r2SCAN predicts that Ga2SiO3 in No. 4 has a cell volume V (Z = 10) of 871.2 Å³ and a volume per atom of 14.52 Å³.

PBEsol gives NaInS2 in No. 166 a cell volume V (hexagonal axes) of 248.7 Å³ and a number of formula units Z of 3.

PBEsol gives ScH3O3 in P63/m a cell volume V (Z = 2) of 105.5 Å³.

r2SCAN predicts that Ba3LaO4 in No. 31 has a cell volume V of 381.4 Å³ and a number of atoms in the cell of 16.

EAM (force field) gives PtCu2Ag3 in No. 8 (remark: doubtful: it relaxed to a cell whose proportions differ from the given one's by over 8%) a cell volume V (12 atoms) of 178.6 Å³.

r2SCAN gives SrAuScSe3 in No. 12 a cell volume V of 586.3 Å³ and a number of formula units Z of 4.

r2SCAN predicts that Ca2NiCoN2 in No. 136 has a cell volume V of 176.4 Å³ and a number of atoms in the cell of 12.

PBE gives AsTe in No. 225 a cell volume V of 209.0 Å³ and a number of formula units Z of 4.

r2SCAN+U gives Ca2Ni3F12 in No. 148 a cell volume V (hexagonal axes) of 659.9 Å³ and a number of formula units Z of 3.

r2SCAN gives Li3Zr6Cl11 in No. 164 a cell volume V (Z = 1) of 420.0 Å³.

r2SCAN gives sodium ozonide in No. 44 a cell volume V of 103.5 Å³ and a number of formula units Z of 2.

CHGNet 0.3.0 (machine-learned potential) predicts that rock-salt indium nitride in No. 225 has a cell volume V of 105.6 Å³ and a number of atoms in the cell of 8.

PBEsol predicts that Pb4CdSTe4 in No. 160 has a cell volume V (hexagonal axes, Z = 3) of 911.4 Å³.

r2SCAN gives Sr2CaSn8 in No. 12 a cell volume V (22 atoms) of 686.6 Å³.

r2SCAN predicts that MgZn2N2 in No. 164 has a cell volume V of 54.30 Å³ and a number of atoms in the cell of 5.

PET-OMat-S (machine-learned potential) gives Cd4S3Se in No. 156 a cell volume V (8 atoms) of 216.6 Å³.